## La2CuIrO6 (lanthanum copper iridium oxide) in P2_1/m
r2SCAN+U results
states at the Fermi level: 0.15 per eV per atom

## Cu6GaGe (copper gallium germanide) in Pmm2
r2SCAN results
states at the Fermi level: 0.29 per eV per atom

## Hf6As2S in C2/m
r2SCAN results
states at the Fermi level: 0.63 per eV per atom

## TiPd4Al3 in R-3m
r2SCAN results
states at the Fermi level: 0.50 per eV per atom